r²SCAN gives ordered Sr0.625Ca0.375 (#123) a crystal binding energy relative to isolated atoms of 1.88 eV atom⁻¹ and a density of 2.25 g/cm3. HSE06 on a learned potential's paths gives Sr migration by the vacancy mechanism in SrZrO3 (Pnma) (charge: 2, path: the easiest) a migration barrier E_m of 3.16 eV. r²SCAN predicts that BiMg2O4 (#12) has a principal component of the electric field gradient at the bismuth site of 24.6 ×10²¹ V/m², a Bi quadrupolar asymmetry parameter η_Q of 0.62, a magnitude of the Bi quadrupole coupling constant of 251 MHz, a frequency of the uppermost Bi NQR line of 40.5 MHz, a principal component of the electric field gradient at the magnesium site of 1.29 ×10²¹ V/m² and a Mg quadrupolar asymmetry parameter η_Q of 0.35. GGA-PBEsol predicts that LiScHf2O6 (R3) (on the lattice of LiScPb2O6) (remark: doubtful) has a directionally averaged hole effective mass (harmonic mean) of 4.111 m_0. r²SCAN+U predicts that Br2F3Pu2 (#12) has a number of electrons in occupied 2p states per F atom of 5.5 and a DOS-weighted average of E − E_VBM over occupied F 2p states of -6.60 eV. r²SCAN predicts that GeS6Si2 (#15) (T = 300 K) has a median mean free path (MFP) of heat-conducting phonons of 37 nm, a v_median of heat-carrying phonons of 2.5 km s⁻¹ and a median lifetime of heat-carrying phonons of 14 ps. r²SCAN predicts that BrGdMoO4 (#2) (T = 300 K) has a phonon thermal conductivity of 1.0 W/(m·K), a κ_L (isotopically pure) of 1.0 W/(m·K), a lattice thermal conductivity of a polycrystal with 100 nm grains of 0.92 W/(m·K), a thermal diffusivity of the lattice of 0.57 mm²/s, a volumetric heat capacity at constant volume of 1.83 MJ/(m³ K) and a heat-capacity-weighted anharmonic linewidth-to-frequency ratio in percent of 4.3. r²SCAN+SOC gives Al5Rh2Ta (#8) a density of states N(E) averaged over approximately E_F ± 0.2 eV of 0.307 states/eV per atom. PET-MAD-S 1.6 (machine-learned potential) gives AgCuF2Pb2S2 (#115) a formation energy from the elements of -1.18 eV atom⁻¹. r²SCAN+rVV10 gives BaCaMgSb2 (Cmc21) an electron density-of-states effective mass of 0.42 m_0, an effective density of states at the conduction band edge at 300 K of 6.9e+18 per cm³, a gap to the next-higher conduction band of 1.26 eV, a m_h* of 0.35 m_0, a DOS effective mass m*_DOS (holes) of 0.46 m_0 and a valence-band effective DOS at 300 K of 7.8e+18 per cm³. r²SCAN predicts that the 121Sb Mössbauer spectrum of Sr6Au5Sb (Immm) has a Sb isomer shift relative to InSb of 0.84 mm/s, an antimony nuclear quadrupole coupling e²Qq of 1.00 mm/s, a principal component of the electric field gradient at the antimony site of -2.28 ×10²¹ V/m² and a Sb quadrupolar asymmetry parameter η_Q of 0.21. r²SCAN gives TaW3 (P4/mmm) a resistivity–mean free path product along the worst axis of 11.4 ×10⁻¹⁶ Ω m².